Simulation summary

## tetragonal C2CaMn2Tm (P-4m2)
DFT (r2SCAN) results
unit cell volume: 99.24 Å³
number of atoms in the cell: 6

## rhombohedral Mn2O8SrV2 (R-3)
PBE+U results
unit cell volume (hexagonal axes, Z = 3): 514.4 Å³

## LiMnO2 (P2/c)
DFT-PBEsol results
unit cell volume: 71.75 Å³
number of formula units Z: 2

## AgHgSI (Pna21)
r2SCAN+rVV10 results
unit cell volume (Z = 4): 463.4 Å³
volume per atom: 28.96 Å³

## hexagonal selenium trioxide (P6322)
PET-MAD-S 1.6+D3(BJ) (machine-learned potential) results
cell volume V (Z = 2): 72.43 Å³

## NaCl-type indium phosphide
DFT (r2SCAN) results
volume of the unit cell: 165.9 Å³
number of atoms in the cell: 8

## hexagonal GaHf3Sb2Zr3 (P-62m)
hybrid DFT (HSE06) results
volume of the conventional unit cell (9 atoms): 193.0 Å³

## orthorhombic B4CdTc (Pbam)
DFT (r2SCAN) results
unit cell volume: 241.2 Å³
number of formula units Z: 4
volume per atom: 10.05 Å³

## Mn3ZnO4 (P-43m)
PET-OMat-S (machine-learned potential) results
remark: not the ground state
conventional cell volume (Z = 1): 110.1 Å³

## Sr3CrN3 (P63/m)
DFT (r2SCAN) results
cell volume: 273.6 Å³
number of atoms in the cell: 14

## rhombohedral HgPb4Se5 (R-3m)
DFT-PBEsol results
unit cell volume (hexagonal axes): 816.7 Å³
number of atoms in the cell: 30

## Cu2AgP2 (P21/c)
r2SCAN+rVV10 results
volume of the conventional unit cell: 295.6 Å³
number of atoms in the cell: 20

## trigonal Cl6Mn2Pb (P-31m)
PET-OMat-S (machine-learned potential) results
volume of the unit cell: 236.3 Å³
number of formula units Z: 1

## orthorhombic Pb2SrTe3 (Immm)
DFT (LDA) results
conventional cell volume: 399.1 Å³
number of formula units Z: 2

## hexagonal titanium monoselenide (P63/mmc)
DFT-PBEsol results
unit cell volume: 66.02 Å³
number of atoms in the cell: 4

## rhombohedral GaLaY3Zn3 (R3m)
DFT-PBEsol results
unit-cell volume (hexagonal axes, Z = 3): 545.5 Å³

## tetragonal beryllium hydride (I-42d)
hybrid DFT (HSE06) results
volume of the conventional unit cell (12 atoms): 97.20 Å³

## Li2AuCl3 (P-3m1)
DFT-PBEsol results
unit cell volume: 107.1 Å³
number of atoms in the cell: 6

## Co3Cu3Al2 (Fmmm)
MACE-MPA-0 (machine-learned potential) results
cell volume: 373.6 Å³
number of atoms in the cell: 32
volume per atom: 11.67 Å³

## In8Ga7MoF32 (P-1)
DFT (r2SCAN) results
conventional cell volume: 717.1 Å³
number of formula units Z: 1
volume per atom: 14.94 Å³

## rhombohedral As3CsHgO6 (R3)
DFT (LDA) results
volume of the unit cell (hexagonal axes): 626.8 Å³
number of atoms in the cell: 33
volume per atom: 18.99 Å³

## hexagonal GePb (P63mc)
DFT-PBE results
unit cell volume: 132.3 Å³
number of atoms in the cell: 4

## triclinic C10H8N2S (P-1)
r2SCAN+D3(BJ) results
unit-cell volume: 421.8 Å³
number of formula units Z: 2
volume per atom: 10.04 Å³

## triclinic MoNb4 (P-1)
hybrid DFT (HSE06) results
unit-cell volume (Z = 1): 86.46 Å³
volume per atom: 17.29 Å³